compound	space group	method	compression modulus [GPa]
SrLaRh5As2	P4/mmm	r2SCAN	96
Al1 P1 Ru2	P2₁	r2SCAN	199
Ca1 Cl2 O6	C2/c	PBEsol	32
La1 Pd2 Zn3	P6/mmm	r2SCAN	104
O3 Sr1 Zn2	Cmc2₁	r2SCAN	113
S1 Zn2 Zr4	Fd3̄m	r2SCAN	112
Co1 Sc1 Si1	Pnma	LDA	161
C1 Ga4 N3 Ti8	P3̄m1	r2SCAN	166
Cr1 Ge2 Li1 O6	C2/c	r2SCAN+U	117
C2 Pa2 S1	C2/c	r2SCAN	118
Sr5Te3SSe	Cm	PBEsol	40
Cu3 Ni1 Si2 Sr2	P3m1	r2SCAN	74
Cd2 Se1 Te3 Zn2	R3m	Stillinger-Weber (force field)	50
Na14Ba14CaN6	Fm-3m	r2SCAN	8
Fe3 Ga2 Mn3	Pmmm	r2SCAN	122
Ag2 In2 S1 Te3	C2	r2SCAN+rVV10	45